First-principles data

LiBeSb (P4/nmm, No. 129) by rSCAN → calculated Eg 0.92 eV
Sn3SSeTe (P3m1, No. 156) by HSE → calculated Eg 0.37 eV
MnIrB2P2 (P1), at 6 GPa by r²SCAN → calculated Eg 0.00 eV
Sr3P4 (Fdd2, No. 43) by DD-r2SCANH with spin-orbit coupling → calculated Eg 1.68 eV
CsRb3Cl4 (P4/mmm, No. 123) by evGW0 → calculated Eg 8.69 eV
3C-SiC, +2% [110] uniaxial strain by GW (G₀W₀@PBE) → calculated Eg 2.02 eV; vs expt.: unstrained SiC (cubic, F-43m): band gap = 2.39 eV (300 K)
Na4InBr5 (I4/m, No. 87) by HSE → calculated Eg 3.23 eV
MgZnO2 (P3m1, No. 156), (0001) in-plane biaxial strain of -2% by GW (G₀W₀@PBE) → calculated Eg 3.46 eV; vs expt.: Mg0.5Zn0.5O (alloy): band gap = 4.5 eV (film, metastable solid solution)
Pb3ZrHfSnO9 (Pm, No. 6), -0.5% [100] uniaxial strain by GGA-PBEsol → calculated Eg 2.70 eV
ZrWC (P3m1, No. 156) by r²SCAN → calculated Eg 0.00 eV
SrLaON (I41md) by GW (G₀W₀@r2SCAN) → calculated Eg 1.89 eV
RbNbO2 (P63/mmc, No. 194) by r2SCAN+rVV10 → calculated Eg 1.02 eV
Mg2PoSe (I-42d) by HSE → calculated Eg 2.33 eV
Rb3Bi2F9 (P-3m1, No. 164) by r²SCAN → calculated Eg 4.53 eV
LiF by r²SCAN → calculated Eg 10.33 eV; vs expt.: band gap = 13.7 eV (single crystal, optical absorption)
PaOF3 (Cmmm) by HSE → calculated Eg 5.30 eV